Computed values

1. intermetallic VPd$_{6}$Au$_{3}$ (P2$_{1}$/m, #11): r2SCAN meta-GGA magnetic moment at the V site 1.46 μB
2. zirconium vanadium carbide (ZrV$_{2}$C) (P6$_{3}$/mmc, #194): DFT (PBEsol) lowest zone-center optical phonon frequency (negative if imaginary) -87.49 cm⁻¹